| crystal | space group | functional | remark | net magnetic moment [μB/formula unit] |
|---|---|---|---|---|
| α-arsenic(III) telluride | - | HSE | - | 0.00 |
| CaY3 | P-6m2 | r²SCAN | the magnetic order is undecided | 0.2 |
| Ni₆Au₃Zn₂Cu | C2/m, #12 | GGA-PBEsol | another spin order may be lower | 1.84 |
| Sr23PdNb4O32 | Cm | r²SCAN | - | 0.00 |
| NaFe₄BiO₈ | R3m, #160 | GGA-PBE | not the ground state | 13.99 |
| Ca2CrO3Br | P4/nmm | optB86b-vdW | not the ground state | 3.00 |
| Mg₂MnFeO₆ | P4/mmm, #123 | GGA-PBEsol | another spin order may be lower | 6.08 |
| Pt₅Cu₄ | P-3m1, #164 | r²SCAN | - | 0.00 |
| NaCaBiMoO₆ | Pna2₁, #33 | r²SCAN | - | 0.00 |
| ScNiAl₂ | Cmcm, #63 | r²SCAN | - | 0.00 |
| MgPbSn | R3m, #160 | r²SCAN | - | 0.00 |
| CdMn4S5 | I4/m | r²SCAN | - | 0.00 |
| RuCo₅Cu₂ | P-6m2, #187 | GGA-PBEsol | another spin order may be lower | 7.82 |
| TiWCo6 | P4/mmm | r²SCAN | - | 3.67 |
| MnCo2Pt4Ni | P2/m | r²SCAN | another spin order may be lower | 10.15 |
| Mn₂Pd₄Pt₃ | C2/m, #12 | r²SCAN | - | 0.00 |
| LuAl | Pbcm, #57 | r²SCAN | - | 0.00 |
| RhSn₈Ge₇F₄₈ | Fmmm, #69 | r²SCAN0 | the magnetic order is undecided | 1.00 |
| BaCo₂(PO₄)₂·H₂O | C2, #5 | r²SCAN | - | 0.00 |
| MnRuNiAl | F-43m | WC | - | 3.96 |
| Mn₂Pd₃Au₆ | C2/m, #12 | WC | other calculations of this phase find no net moment | 8.58 |
| Ru₄IrRh₃Co₂ | C2, #5 | GGA-PBEsol | another spin order may be lower | 1.6 |
| Rb₂HfO₂(O₂) | Cmcm, #63 | r²SCAN | - | 0.00 |
| LiBaN | Pca2₁, #29 | r²SCAN+rVV10 | - | 0.00 |
| LiAuIn₂ | Fm-3m, #225 | r²SCAN+rVV10 | - | 0.00 |
| Nb₅Si₂ | C2/m, #12 | r²SCAN | - | 0.00 |
| Co₂Ni₃ | R-3m, #166 | r²SCAN | - | 5.87 |
| NbGe₆ | P3, #143 | r²SCAN | - | 0.00 |
| BiSc₃(BO₃)₄ | R32, #155 | r²SCAN | - | 0.00 |
| MnFe5Pt2 | P-4m2 | r²SCAN | - | 18.97 |
| Pb₃Zr₂N₂S₂ | P3m1, #156 | r²SCAN+rVV10 | - | 0.00 |
| Mg3Pb | Pm-3m | r²SCAN | - | 0.00 |